DFT results

Formula; Symmetry; Functional; Average bond length from P to its 4 closest atoms [Å]; Average bond length from As to its 4 closest atoms [Å]
Cs2H4AsPO8; C2, No. 5; HSE06; 1.542; 1.699